Compound & Space group & System & Functional & Remark & Result \\
\hline
Ta2Pd3Pt2 & C2/m & - & DFT-r2SCAN & - & colour CIELAB (L*) 77; colour CIELAB (a*) 2; colour CIELAB (b*) -3; colour CIELAB (C*) 4 \\
Y-Pd-Pt compound Y₃PdPt₈ & R3m, #160 & - & DFT-r2SCAN & - & volume 18 Å³/atom \\
MoTlOCl4 & C2 & - & optPBE-vdW & - & volume 25 Å³/atom \\
barium scandium indium telluride (BaScInTe₄) & I4̄, #82 & - & DD-r2SCANH with spin-orbit coupling & - & excess of the least direct gap over the band gap by DD-r2SCANH 0.47 eV \\
Zn₃PbS₃Te & P3m1, #156 & lattice fixed to that of HgZn₃S₃Te & GW (G₀W₀@HSE06) & - & calculated band gap 1.5 eV \\
manganese gold selenide (Mn₂AuSe₄) & C2/m, #12 & - & DFT-r2SCAN & - & magnetisation 0.48 T; spin polarisation at Fermi level 100 % \\
strontium lanthanum aluminum oxide (SrLaAl₃O₇) & Cmm2, #35 & - & DFT-r2SCAN & - & shear modulus 58.8 GPa; Young's modulus 151 GPa; Poisson ratio 0.29; density 4.27 g/cm³; hydrostatic bulk modulus 118 GPa; universal anisotropy index 0.18 \\
lanthanum tin oxide (La₂SnO₂) & I4/mmm, #139 & - & DFT-r2SCAN & - & energy of formation -2.7 eV/atom \\
B-tantalum pentoxide & C2/c, #15 & vanadium dopant on a tantalum site, optimal growth conditions for forming the defect & r2SCAN with HSE06 band edges & further charges may be stable & formation energy with Fermi level at valence band top (charge 0) 1.36 eV; formation energy with Fermi level at valence band top (charge -1) 4.06 eV; formation energy with Fermi level at valence band top (charge -2) 7.45 eV; formation energy with Fermi level at valence band top (charge -3) 11.63 eV \\
La₄Se₇S & P1, #1 & p-type transport & r2SCAN + spin-orbit coupling & The undoped crystal's own electrons and holes change the coefficient by 10 μV/K or more up to 10¹⁹ per cm³ at 600 K and up to 10¹⁹ at 900 K, and the second set's often at heavier doping and lower temperature too. Those values hang on the gap, and on giving electrons and holes the same relaxation time. r2SCAN usually makes a gap too narrow & highest power factor over relaxation time (300 K) 28 ×10¹⁰ W/(m K² s); highest power factor over relaxation time (600 K) 56 ×10¹⁰ W/(m K² s); highest power factor over relaxation time (900 K) 78 ×10¹⁰ W/(m K² s) \\
cesium rubidium sodium antimonide (Cs₄RbNaSb₂) & P6̄m2, #187 & - & r2SCAN+rVV10 & - & electron mass (in the ab plane) 0.19 m_e; electron mass (along c) 0.23 m_e \\
lanthanum iron rhodium phosphide (LaFeRhP₂) & I4̄m2, #119 & - & DFT-r2SCAN & - & energy of formation -1.0 eV/atom \\
HgGeSe & P2₁/m, #11 & - & DFT-HSE06 & - & calculated band gap with spin-orbit coupling 0.00 eV \\
Ti5Si3 on GaP(001) & - & - & r2SCAN with HSE06 band edges & this method failed a lab check: a barrier's change between two contacts on one III–V crystal; this method failed a lab check: a barrier's change between two nitrides or other such compounds on Si or Ge & electron barrier 1.22 eV; hole barrier 1.01 eV \\
Cu₂SiCl₆ & R3, #146 & - & r2SCAN+D3(BJ) & - & lowest optical phonon at the zone centre (negative if imaginary) 66.83 cm⁻¹ \\
yttrium aluminum nitride (YAl₂N₃) & Cmc2₁, #36 & p-type transport & r2SCAN + spin-orbit coupling & - & Seebeck coefficient at 900 K (doping 1e+18 per cm³) 762 μV/K; Seebeck coefficient at 900 K (doping 1e+19 per cm³) 564 μV/K; Seebeck coefficient at 900 K (doping 1e+20 per cm³) 369 μV/K; Seebeck coefficient at 900 K (doping 1e+21 per cm³) 195 μV/K \\